| crystal | space group | functional | E_f [eV per atom] | lab value |
|---|---|---|---|---|
| rock-salt CaSe | - | r²SCAN | -2.3 | formation enthalpy -88 kcal/mol (298 K) |
| Rb3Sm2ErS6 | C2/m | r²SCAN+rVV10 | -2.2 | - |
| Sc4MgIn5 | P4/mmm | r²SCAN | -0.5 | - |
| α'-Sr2SiO4 | Pnma | r²SCAN | -3.3 | formation enthalpy -2305 kJ/mol (orthorhombic, 298 K) |